{"formula": "(110)-oriented rutile MnF2 surface", "sg": "P4_2/mnm, No. 136", "case": "terminated by F over Mn2F2", "xc": "r2SCAN+U", "magnetic moment within the atomic spheres of the uppermost Mn atoms [Bohr magnetons]": 4.17}
{"formula": "(10-10)-oriented NiMnSe2 surface", "sg": "P-3m1, No. 164", "case": "terminated by Se over NiMn", "xc": "r2SCAN", "magnetic moment within the atomic spheres of the uppermost Ni atoms [Bohr magnetons]": 1.20, "magnetic moment within the atomic spheres of the uppermost Mn atoms [Bohr magnetons]": 4.22}
{"formula": "(210)-oriented KCrV2O7 surface", "sg": "P2/c, No. 13", "case": "terminated by O over O and O", "xc": "r2SCAN+U", "magnetic moment within the atomic spheres of the uppermost Cr atoms [Bohr magnetons]": 2.33}